DFT results

PaRu3 (space group Pm-3m) / DFT-PBE / unit cell volume 65.84 Å³ / number of formula units Z 1
MgSe (space group I4₁md, No. 109) / r2SCAN+rVV10 / unit cell volume (8 atoms) 271.4 Å³
tetragonal SrC₂ / revTPSS / unit cell volume (6 atoms) 114.3 Å³ / volume per atom 19.05 Å³
SrHfSnS₅ (space group Cmc2₁, No. 36) / DFT (r2SCAN) / unit cell volume 751.4 Å³ / number of atoms in the cell 32